Calculated properties

crystal; space group; functional; interband contribution to ε_2 at 0.5 eV; interband contribution to ε_2 at 0.75 eV; interband contribution to ε_2 at 1 eV; interband contribution to ε_2 at 1.25 eV; interband contribution to ε_2 at 1.5 eV; interband contribution to ε_2 at 2 eV
Ag2 Al1 Ca1; Pnma; DFT (r2SCAN); 47; 50; 49; 36; 29; 19